[r2SCAN + SOC] CsYSnTe₃ (cesium yttrium tin telluride) [#11]: VB spin splitting = 0.00 meV, linear-in-k valence-band spin-splitting parameter = 0.00 eV Å, CB spin splitting = 0.00 meV, conduction-band spin-splitting coefficient α = 0.00 eV Å